Simulation summary

CdCrF6 (space group R-3) was studied in r2SCAN+U, where its magnetic moment equals 0.25 μB per atom.

Within r2SCAN+U, CuIrO2 (space group P63/mmc) is found to have a magnetic moment of 0.00 μB per atom.

Within DFT-r2SCAN, monoclinic EuHPO₄ (space group P2₁/c) is found to have a magnetic moment of 1.00 μB per atom.

monoclinic terbium chromium carbide Tb₂Cr₂C₃ (space group C2/m) was studied in DFT-r2SCAN (remark: 4f moments left out), where its magnetic moment equals 0.00 μB per atom.

Within r2SCAN+rVV10, orthorhombic lutetium tin oxide Lu₂SnO₄ (space group P2₁2₁2₁) is found to have a magnetic moment of 0.00 μB per atom.

Within r2SCAN+U, KCr(PO4)F (space group Pna21) is found to have a magnetic moment of 0.38 μB per atom.

tetragonal Y₃SiSe₂ (space group I4/mmm) was studied in DFT-PBEsol, where its magnetic moment equals 0.00 μB per atom.

trigonal gold chromium oxide Au₂CrO₂ (space group P3̄m1) was studied in AM05 (remark: doubtful: the k-mesh, or the interpolation on it, may be too coarse), where its magnetic moment equals 0.54 μB per atom.

Fe2IrRh3Pt3 (space group Cm) (+1.5% biaxial strain in the (010) plane, other dimensions held) was studied in DFT-HSE06 (remark: not the ground state), where its magnetic moment equals 1.28 μB per atom.

AgAl5Te8 (space group P-42m) was studied in r2SCAN+rVV10, where its magnetic moment equals 0.00 μB per atom.

Within DFT-r2SCAN, rhombohedral intermetallic Y₃In₄ (space group R3̄) is found to have a magnetic moment of 0.00 μB per atom.

orthorhombic ZnEuLaRaO₅ (space group Fmmm) was studied in DFT-r2SCAN, where its magnetic moment equals 0.67 μB per atom.

FeC2 (space group Cmmm) (on the lattice of FeB2) was studied in DFT-PBEsol, where its magnetic moment equals 0.16 μB per atom.

Within r2SCAN+U, tetragonal scandium neptunium molybdenum oxide ScNpMoO₆ (space group P4₂nm) is found to have a magnetic moment of 0.44 μB per atom.

PrTiGe (space group P4/nmm) was studied in DFT-r2SCAN (remark: 4f moments left out; the magnetic order is undecided), where its magnetic moment equals 0.00 μB per atom.

Within DFT-r2SCAN, Mg2Ge2AsP3 (space group C2) is found to have a magnetic moment of 0.00 μB per atom.

Within r2SCAN+rVV10, molybdomenite (PbSeO₃) is found to have a magnetic moment of 0.00 μB per atom.

monoclinic yttrium hafnium oxide Y₁₅HfO₂₄ (space group C2) was studied in DFT-r2SCAN, where its magnetic moment equals 0.03 μB per atom.

cubic intermetallic MgZrFe₄ (space group F4̄3m) was studied in DFT (LDA), where its magnetic moment equals 0.96 μB per atom.

Within DFT-r2SCAN, tetragonal yttrium thorium nitride Y₄ThN₅ (space group I4/mmm) is found to have a magnetic moment of 0.00 μB per atom.

Within r2SCAN+rVV10, orthorhombic cesium palladium uranium sulfide CsPdUS₃ (space group Cmcm) is found to have a magnetic moment of 0.00 μB per atom.

Within DFT-r2SCAN, BaSrCe2O6 (space group Pmc21) is found to have a magnetic moment of 0.00 μB per atom.

Within r2SCAN+D4, orthorhombic Ra₂PO₂N₂H (space group P2₁2₁2₁) is found to have a magnetic moment of 0.00 μB per atom.

Within r2SCAN+rVV10, monoclinic vanadium platinum selenide VPtSe₄ (space group C2/m) is found to have a magnetic moment of 0.21 μB per atom.